Calculated properties

crystal & symmetry & method & remark & result & measured \\
\hline
indium antimony telluride (In3SbTe2) & Immm & PBEsol with spin–orbit coupling & - & ΔSC 0.033 meV; superconducting London penetration depth 40 nm; coherence length 5100 nm; γ (with electron-phonon mass enhancement) 5.9 mJ/(K² mol of formula units); total DOS at the Fermi level (both spins) 0.30 per eV per atom; unscreened plasma energy ħω_pl 5.9 eV & - \\
Na2Pb2Se6U & C2/m & r2SCAN+rVV10 & - & E_hull 64 meV/atom; cohesive energy (E_coh) 3.82 eV/atom; density 6.24 g/cm3; DFT+SOC formation energy -1.008 eV/atom & - \\
Z-phase CrNNb & - & DFT (r2SCAN) & - & length of lattice vector a 3.005 Å; length of lattice vector c 7.366 Å & a = 3.037, c = 7.391 Å (Z-phase) \\
Rh3Al on amorphous Al2O3 & - & r2SCAN with HSE06 band edges & a learned potential made the glass; doubtful & hole Schottky barrier 3.83 eV & - \\